Computed values

Formula; Symmetry; Case; Method; Bulk modulus [GPa]
Cu3Ni3C2; R-3, No. 148; 2 + 2 superlattice; PET-OMat-S (machine-learned potential); 146